Calculated properties

Crystal	Symmetry	Theory	Vibrational entropy at 50 K [J/(mol K)]	Vibrational entropy at 100 K [J/(mol K)]	Vibrational entropy at 200 K [J/(mol K)]	Vibrational entropy at 298 K [J/(mol K)]	Vibrational entropy at 600 K [J/(mol K)]	Vibrational entropy at 1000 K [J/(mol K)]
Pt2SeS3	C2/m	r2SCAN+rVV10	14.4	46.2	112.2	162.6	260.4	336.0
A15 V3Ga	-	r2SCAN meta-GGA	5.2	28.0	76.4	111.6	178.4	228.8
SrYAuTe3	P21/m	r2SCAN+rVV10	66.6	140.4	234.0	292.2	395.4	471.6
tetragonal MgHfNi2Bi2	I-42d, tetragonal	r2SCAN meta-GGA	23.4	75.6	159.0	214.2	316.2	392.4